SrScAgTe₃ in Cmcm; MS0; unit-cell volume: 703.9 Å³; number of formula units Z: 4; volume per atom: 29.33 Å³
BeZn₃S₄ in P4̄3m; PBEsol; unit-cell volume (Z = 1): 142.8 Å³
Y₂CN₂O₂ in P3̄m1; PBEsol; unit cell volume (7 atoms): 95.65 Å³
YTi₂Ni₉ in R3̄m; HISS; volume of the conventional unit cell (hexagonal axes): 449.6 Å³; number of atoms in the cell: 36
Pd₃AgCu₂ in P4/mmm; LDA; unit cell volume: 80.78 Å³; number of atoms in the cell: 6; volume per atom: 13.46 Å³
lanthanum platinum borocarbide in I4/mmm; PBE; volume of the unit cell (12 atoms): 164.3 Å³
NbPd₂ in Immm; HSE03; unit cell volume: 92.89 Å³; number of formula units Z: 2
BaBi2ZrO6 in R-3; PBEsol; unit cell volume (hexagonal axes): 515.6 Å³; number of atoms in the cell: 30
CsNiW₂O₈ in P3̄m1; PBE+U; unit cell volume: 245.2 Å³; number of atoms in the cell: 12; volume per atom: 20.43 Å³
VZnHgGa in Amm2; PET-OMat-S (machine-learned potential); unit cell volume: 261.0 Å³; number of atoms in the cell: 16; volume per atom: 16.32 Å³
Bi₃SbS₆ in Cm; rev-vdW-DF2; unit cell volume: 506.0 Å³; number of atoms in the cell: 20
ScFeRh₂ in Fm3̄m; r2SCAN; unit cell volume: 237.6 Å³; number of formula units Z: 4
Mg2Hg2SeS3 in Fmm2; PBEsol+D3(BJ); cell volume (32 atoms): 784.9 Å³
Al₆BAs₇ in R3m; PBEsol; unit-cell volume (hexagonal axes): 905.7 Å³; number of formula units Z: 3
NiHfF₆ in R3̄; r2SCAN+U; volume of the unit cell (hexagonal axes, Z = 3): 339.6 Å³; volume per atom: 14.15 Å³
CdZnSeS in R3m; r2SCAN+rVV10; unit-cell volume (hexagonal axes): 283.4 Å³; number of atoms in the cell: 12
InGaSSe in P3m1; PBEsol+D3(BJ); conventional cell volume: 94.29 Å³; number of formula units Z: 1
HfFe₅ in F4̄3m; r2SCAN; unit cell volume (Z = 4): 319.8 Å³
Ta₂SiGe in Pmmm; PBEsol; volume of the unit cell: 63.75 Å³; number of formula units Z: 1; volume per atom: 15.94 Å³
Au5Pt in P4/mmm; HSEsol; unit-cell volume: 99.38 Å³; number of atoms in the cell: 6
CaZrC4 in P-1; PBEsol; conventional cell volume (Z = 1): 76.17 Å³
cupric sulfate in Cmcm; r2SCAN+rVV10; unit-cell volume (24 atoms): 260.2 Å³; volume per atom: 10.84 Å³
Tl₂CdSnSe₄ in I4̄2m; BEEF-vdW; unit cell volume: 492.2 Å³; number of atoms in the cell: 16; volume per atom: 30.76 Å³
MgPb₃S₂Se₂ in R3m; r2SCAN; cell volume (hexagonal axes, 24 atoms): 618.0 Å³